Computed values

Q: What does r²SCAN give for the 193Ir Mössbauer spectrum of YSc3Ir2 [Pmc21]?
A: The average Mössbauer isomer shift (IS) referenced to iridium metal is 2.59 mm/s.

Q: What does r²SCAN give for the Mössbauer signal from 193Ir nuclei in Y$_{3}$IrO$_{6}$ [R$\bar{3}$, #148]?
A: The average Mössbauer isomer shift (IS) referenced to iridium metal is -2.04 mm/s.

Q: What does r²SCAN give for the Mössbauer signal from 193Ir nuclei in CaIr$_{3}$Si$_{2}$ [Imma, #74]?
A: The average Mössbauer isomer shift (IS) referenced to iridium metal is -0.32 mm/s.

Q: What does r²SCAN give for the Mössbauer signal from 193Ir nuclei in MoIr$_{5}$ [P$\bar{6}$2m, #189]?
A: The average Mössbauer isomer shift (IS) referenced to iridium metal is 0.26 mm/s.